trigonal MgAl2Se4 (P3m1) was studied in HSEsol, where its conventional cell volume equals 324.2 Å³, its number of formula units Z equals 2 and its volume per atom equals 23.16 Å³.
Within r²SCAN, tetragonal ScCo4P2 (P42/mnm) is found to have a unit cell volume of 166.3 Å³ and a number of atoms in the cell of 14.
tetragonal LiLaOS (P4/nmm) was studied in PET-MAD-S 1.6+D3(BJ) (machine-learned potential), where its volume of the unit cell equals 137.9 Å³ and its number of formula units Z equals 2.
Within r²SCAN, monoclinic Na3Li2PuO6 (C2/m) is found to have a unit cell volume of 270.0 Å³ and a number of formula units Z of 2.
Within PET-MAD-S 1.6 (machine-learned potential), tetragonal MoSiSb (P4/nmm) is found to have a volume of the conventional unit cell (Z = 2) of 103.8 Å³.
Within PBEsol, ScB3N4 (P-43m) is found to have a cell volume of 61.93 Å³ and a number of formula units Z of 1.
Li2Y2MgHfZr2N7 (R3m) was studied in r²SCAN, where its unit cell volume (hexagonal axes, 45 atoms) equals 531.0 Å³.
Within r²SCAN, monoclinic Zn2Ge2As3P (C2) is found to have a unit cell volume of 349.5 Å³ and a number of formula units Z of 2.
Within PBEsol, orthorhombic gallium(III) sulfide (Ga2S3) (Imm2) is found to have a unit cell volume of 211.7 Å³ and a number of atoms in the cell of 10.
calcium metasilicate-walstromite was studied in r²SCAN, where its unit cell volume equals 375.3 Å³, its number of formula units Z equals 6 and its volume per atom equals 12.51 Å³.
Within r²SCAN, monoclinic HfZr7O4 (Cm) is found to have a volume of the conventional unit cell of 379.3 Å³ and a number of formula units Z of 2.
tetragonal MgCu2ZnGe2 (P4/nmm) was studied in r²SCAN, where its cell volume V equals 186.8 Å³ and its number of atoms in the cell equals 12.